Calculated properties

Task: estimate the DFT-PBEsol result for Fe7Co [Immm].
Answer: plasma energy (carriers by spin, majority) 4.5 eV, states at Fermi level (carriers by spin, majority) 0.58 per eV per atom, electron phonon coupling lambda (carriers by spin, majority) 0.23, transport electron phonon coupling (carriers by spin, majority) 0.25, plasma energy (carriers by spin, minority) 3.0 eV and states at Fermi level (carriers by spin, minority) 0.26 per eV per atom

Task: estimate the DFT-r2SCAN result for Ti3O2 [R-3c].
Answer: plasma energy (a) 1.7 eV and plasma energy (c) 2.0 eV

Task: estimate the DFT-r2SCAN result for Zr3C [R-3m].
Answer: plasma energy 3.5 eV, root mean square Fermi speed 0.33 ×10⁶ m/s, states of both spins at Fermi level 0.79 per eV per atom, electron phonon coupling lambda 0.67, transport electron phonon coupling 0.68 and phonon energy below which half of the transport coupling lies 12 meV

Task: estimate the DFT-r2SCAN result for CaPd5Si2 [Immm].
Answer: plasma energy (a) 3.3 eV, plasma energy (b) 6.0 eV and plasma energy (c) 3.4 eV